Simulation summary

formula; symmetry; functional; result
Ca₂RhSn₆; Amm2, orthorhombic; DFT-r2SCAN; density of states at the Fermi energy including spin-orbit interaction 0.51 per eV per atom
YSc₃Pd₈Sn₄; R3̄m, rhombohedral; DFT-r2SCAN; density of states at the Fermi energy including spin-orbit interaction 0.42 per eV per atom
AgSn₃Se₄; Cmmm, orthorhombic; r2SCAN+rVV10; density of states at the Fermi energy including spin-orbit interaction 0.41 per eV per atom
ScTaRu; I4/mmm, tetragonal; DFT-r2SCAN; "density of states at the Fermi energy including spin-orbit interaction 0.67 per eV per atom; cohesive energy with SOC 6.28 eV/atom"